Computed values

r2SCAN predicts that LiTiTa3N5 (space group C2/m) has a volume of the unit cell of 808.0 Å³, a number of atoms in the cell of 80 and a volume per atom of 10.10 Å³.
SevenNet-0+D3(BJ) (machine-learned potential) gives MgZr2O5 (space group Cmcm, no. 63) a volume of the unit cell (32 atoms) of 437.9 Å³ and a volume per atom of 13.68 Å³.
r²SCAN+rVV10 gives NaInP2 (space group P2_1, no. 4) a volume of the unit cell of 201.0 Å³ and a number of atoms in the cell of 8.
r2SCAN predicts that HfNiSi (space group Pnma, no. 62) has a volume of the unit cell (Z = 4) of 173.0 Å³.
SCAN predicts that ZrTi5N6 (space group C2/m) has a volume of the unit cell of 238.7 Å³, a number of atoms in the cell of 24 and a volume per atom of 9.947 Å³.
PBE gives TiCl3 (space group P6_3/mcm, no. 193) a volume of the unit cell of 250.7 Å³, a number of atoms in the cell of 8 and a volume per atom of 31.34 Å³.
PBEsol gives SrSi (space group Pnma) a volume of the unit cell of 213.1 Å³ and a number of formula units Z of 4.
r2SCAN gives Cu2In2Sb (space group P-3m1, no. 164) a volume of the unit cell of 103.7 Å³ and a number of formula units Z of 1.
PBE gives FeRhGe (space group Pnma, no. 62) a volume of the unit cell of 163.0 Å³ and a number of formula units Z of 4.
r²SCAN+rVV10 predicts that TlLuTe2 (space group R-3m) has a volume of the unit cell (hexagonal axes, Z = 3) of 395.5 Å³.
r2SCAN predicts that face-centered cubic Pt has a volume of the unit cell (4 atoms) of 61.32 Å³.
r²SCAN+D3(BJ) predicts that C4H6P10 (space group P2_1/c, no. 14) has a volume of the unit cell (40 atoms) of 608.3 Å³.
rVV10 predicts that Hf3Zr2S3Se7 (space group P3m1, no. 156) has a volume of the unit cell of 374.1 Å³ and a number of formula units Z of 1.
r²SCAN+rVV10 predicts that HfHCl3 (space group Ima2, no. 46) has a volume of the unit cell (20 atoms) of 642.4 Å³ and a volume per atom of 32.12 Å³.
r²SCAN+U predicts that RbCoO2 (space group P4_2/m, no. 84) has a volume of the unit cell (40 atoms) of 695.2 Å³ and a volume per atom of 17.38 Å³.
TM predicts that marcasite-type RuSb2 (space group Pnnm) has a volume of the unit cell (6 atoms) of 125.3 Å³.
SCAN predicts that RuIrNiAl3 (space group P3m1, no. 156) has a volume of the unit cell (6 atoms) of 75.41 Å³ and a volume per atom of 12.57 Å³.
PET-OMAD-S (machine-learned potential) predicts that Ba2CdAs2 (space group Ibam, no. 72) has a volume of the unit cell of 635.2 Å³ and a number of atoms in the cell of 20.
BEEF-vdW gives LiAgAl2Te2Se2 (space group C2) a volume of the unit cell of 443.2 Å³ and a number of atoms in the cell of 16.
PBE gives Fe2Sc3InS8 (space group R-3m) a volume of the unit cell (hexagonal axes) of 879.3 Å³ and a number of formula units Z of 3.
r²SCANh gives LuSc7Al24N32 (space group Cmm2, no. 35) a volume of the unit cell of 1462 Å³ and a number of formula units Z of 2.
LDA gives SnPbSeTe (space group Pm) a volume of the unit cell (8 atoms) of 233.5 Å³.
r²SCAN+rVV10 predicts that hexagonal Cu3P has a volume of the unit cell of 291.4 Å³ and a number of formula units Z of 6.
r²SCAN+rVV10 predicts that Rb3Ce3NpS8 (space group R-3m) has a volume of the unit cell (hexagonal axes, Z = 3) of 1395 Å³.